Crystal	Symmetry	Method	Remark	Net magnetic moment [μB/formula unit]
trigonal Gd₂Ge₂WSiO₁₂	#149	r²SCAN+U	the magnetic order is undecided	14.00